r²SCAN+rVV10 predicts that ZnH₂Cl₂ (P4₂/mmc) has a unit cell volume of 181.1 Å³ and a number of formula units Z of 2.
r2SCAN gives Sc2SeS (R3m) a unit cell volume (hexagonal axes) of 228.1 Å³ and a number of formula units Z of 3.
MACE-MPA-0 (machine-learned potential) predicts that intermetallic AgAl (Pmmn) has a unit cell volume (4 atoms) of 67.00 Å³.
PET-MAD-S 1.6+D3(BJ) (machine-learned potential) predicts that NaCd2InS4 (I-42m) has a unit cell volume (Z = 2) of 407.7 Å³.